First-principles data

Within r²SCAN+rVV10, amorphous TiBiOx (Ti:Bi = 54:46) (remark: a learned potential made the glass) is found to have a high-frequency relative permittivity (ε∞) of 5.50 and a static dielectric constant κ of 32.3.
Within r²SCAN+rVV10, amorphous TaPbOx (Ta:Pb = 90:10) (remark: a learned potential made the glass) is found to have a high-frequency relative permittivity (ε∞) of 4.33 and a static dielectric constant κ of 21.3.
amorphous Si-B-O-N (cation ratio Si:B = 77:23, N/(N+O) = 0.23) was studied in r²SCAN+rVV10 (remark: a learned potential made the glass), where its high-frequency relative permittivity (ε∞) equals 2.48 and its static dielectric constant κ equals 4.51.
Within r²SCAN+rVV10, amorphous Ga76Zn24 oxide (remark: a learned potential made the glass) is found to have a high-frequency relative permittivity (ε∞) of 3.61 and a static dielectric constant κ of 11.0.
amorphous Si-Ca-O-N (cation ratio Si:Ca = 53:47, N/(N+O) = 0.16) was studied in r²SCAN+rVV10 (remark: a learned potential made the glass), where its high-frequency relative permittivity (ε∞) equals 2.94 and its static dielectric constant κ equals 9.64.
amorphous Ti37La36Hf27 oxide was studied in r²SCAN+rVV10 (remark: a learned potential made the glass), where its high-frequency relative permittivity (ε∞) equals 4.50 and its static dielectric constant κ equals 24.2.
amorphous Ge–As–Te (25 at.% Ge, 24 at.% As and 51 at.% Te) was studied in r²SCAN+rVV10 (remark: a learned potential made the glass), where its high-frequency relative permittivity (ε∞) equals 16.9 and its static dielectric constant κ equals 28.7.
amorphous Si-Y-B-O-N (cation ratio Si:Y:B = 58:28:14, N/(N+O) = 0.48) was studied in r²SCAN+rVV10 (remark: a learned potential made the glass), where its high-frequency relative permittivity (ε∞) equals 3.59 and its static dielectric constant κ equals 10.6.
Within r²SCAN+rVV10, amorphous InSnSiOx (In:Sn:Si = 36:34:30) (remark: a learned potential made the glass) is found to have a high-frequency relative permittivity (ε∞) of 3.56 and a static dielectric constant κ of 11.2.
amorphous SiCaZrOx (Si:Ca:Zr = 62:29:9) was studied in r²SCAN+rVV10 (remark: a learned potential made the glass), where its high-frequency relative permittivity (ε∞) equals 2.65 and its static dielectric constant κ equals 7.60.
Within r²SCAN+rVV10, amorphous NbTiTaOx (Nb:Ti:Ta = 35:35:30) (remark: a learned potential made the glass) is found to have a high-frequency relative permittivity (ε∞) of 4.84 and a static dielectric constant κ of 25.2.
amorphous zinc tin indium oxide (Zn0.73Sn0.22In0.05O1.245) was studied in r²SCAN+rVV10 (remark: a learned potential made the glass), where its high-frequency relative permittivity (ε∞) equals 4.32 and its static dielectric constant κ equals 15.1.